Computed values

## K2Ba10Sb(BO3)6I [I4/mcm], interstitial H
a hydrogen-like model (on r2SCAN's band mass) results
remark: a hydrogen-like estimate
energy of the defect's acceptor level (E_VBM = 0): 0.06 eV
energy separation between the deepest defect level and the nearest band edge: 0.06 eV